Calculated properties

compound  space group  theory  result
La₂IrAg  P4/mmm  DFT (PBEsol)  unit cell volume 95.37 Å³; number of formula units Z 1
La6AuSi2  Immm  r2SCAN meta-GGA  unit cell volume 1087 Å³; number of atoms in the cell 36; volume per atom 30.20 Å³
Ba₂MgAg₄Ge₃  P4̄m2  r2SCAN meta-GGA  unit cell volume 235.9 Å³; number of atoms in the cell 10
Li₃LuAt₆  C2/m  r2SCAN+rVV10  unit cell volume (Z = 2) 711.2 Å³
Sr₂AuP  Fm3̄m  HSE06 hybrid DFT  unit cell volume 426.7 Å³; number of formula units Z 4; volume per atom 26.67 Å³
NbW  Amm2  MACE-MPA-0 (machine-learned potential)  unit cell volume (12 atoms) 204.5 Å³
CdGa₂Se₂Te₂  C2  DFT-LDA  unit cell volume 382.3 Å³; number of atoms in the cell 14; volume per atom 27.31 Å³
CuSn2  Cmmm  DFT (PBEsol)  unit cell volume (Z = 4) 259.1 Å³; volume per atom 21.59 Å³
La3Si2  P4/mbm  r2SCAN meta-GGA  unit cell volume (10 atoms) 282.8 Å³
La₃YBi₄  Cmmm  MACE-MPA-0 (machine-learned potential)  unit cell volume (16 atoms) 573.2 Å³; volume per atom 35.82 Å³
Gd2CF2  P-3m1  r2SCAN+rVV10  unit cell volume (5 atoms) 76.35 Å³
rutile hafnium(IV) oxide  -  r2SCAN meta-GGA  unit cell volume 75.24 Å³; number of atoms in the cell 6